Simulation summary

Sr₅N₂Se₂ (space group C2/m), +3% biaxial strain in the (001) plane, other dimensions held | DFT-HSE06 | theoretical band gap: 1.48 eV